Calculated properties

MnNiPdSe6 (P312)
functional: PBEsol+DMFT
remark: not the ground state
highest long-lived on-site d-electron moment in the paramagnetic (PM) phase: 3.124 μB
largest instantaneous d-shell magnetic moment: 3.371 μB

tetragonal copper nitroprusside (FeCuC<sub>5</sub>N<sub>6</sub>O), +1.6% biaxial strain in the (110) plane, other dimensions held
functional: PBEsol+DMFT
highest long-lived on-site d-electron moment in the paramagnetic (PM) phase: 0.769 μB
largest instantaneous d-shell magnetic moment: 1.522 μB

beryllium manganese oxide BeMn<sub>2</sub>O<sub>3</sub> (Imm2, no. 44)
functional: PBEsol+DMFT
remark: not the ground state
highest long-lived on-site d-electron moment in the paramagnetic (PM) phase: 4.803 μB
largest instantaneous d-shell magnetic moment: 4.823 μB

Y2Fe4Si3Ge (Amm2)
functional: PBEsol+DMFT
highest long-lived on-site d-electron moment in the paramagnetic (PM) phase: 0.349 μB
largest instantaneous d-shell magnetic moment: 1.721 μB
quasiparticle mass renormalisation: 1.419

RhMnNi2Se8 (C2/m), at 4 GPa
functional: PBEsol+DMFT
remark: not the ground state
highest long-lived on-site d-electron moment in the paramagnetic (PM) phase: 3.089 μB
largest instantaneous d-shell magnetic moment: 3.345 μB

intermetallic MnPtNi<sub>4</sub> (Cmmm, no. 65), -0.75% uniaxial strain along [100]
functional: PBEsol+DMFT
highest long-lived on-site d-electron moment in the paramagnetic (PM) phase: 3.684 μB
largest instantaneous d-shell magnetic moment: 3.825 μB

intermetallic YNi<sub>2</sub>Mg<sub>3</sub> (P6/mmm, no. 191)
functional: PBEsol+DMFT
highest long-lived on-site d-electron moment in the paramagnetic (PM) phase: 0.037 μB
largest instantaneous d-shell magnetic moment: 0.893 μB
quasiparticle mass renormalisation: 1.113

intermetallic CoAu<sub>3</sub>Ni<sub>3</sub> (Imm2, no. 44)
functional: PBEsol+DMFT
highest long-lived on-site d-electron moment in the paramagnetic (PM) phase: 1.589 μB
largest instantaneous d-shell magnetic moment: 1.849 μB

Mg<sub>5</sub>CrSi<sub>6</sub>O<sub>18</sub> (P-1, no. 2), middle pair
functional: PBEsol+DMFT
highest long-lived on-site d-electron moment in the paramagnetic (PM) phase: 3.880 μB
largest instantaneous d-shell magnetic moment: 3.925 μB

ZnNi2V2O8 (Cmce)
functional: PBEsol+DMFT
highest long-lived on-site d-electron moment in the paramagnetic (PM) phase: 1.841 μB
largest instantaneous d-shell magnetic moment: 1.890 μB

SrMnF6 (R-3m)
functional: PBEsol+DMFT
highest long-lived on-site d-electron moment in the paramagnetic (PM) phase: 2.943 μB
largest instantaneous d-shell magnetic moment: 3.096 μB

intermetallic Cr<sub>8</sub>Pt (I4/mmm, no. 139), on the lattice of V8Pt
functional: PBEsol+DMFT
highest long-lived on-site d-electron moment in the paramagnetic (PM) phase: 0.421 μB
largest instantaneous d-shell magnetic moment: 2.112 μB
quasiparticle mass renormalisation: 1.422